Calculated properties

## Os2AlSi (space group P21)
DFT (LDA) results
TDDFT absorption depth at 30.4 nm: 27.1 nm
TDDFT absorption depth at 58.4 nm: 7.7 nm
R(30.4 nm) from TDDFT: 0.96 %
R(58.4 nm) from TDDFT: 34.7 %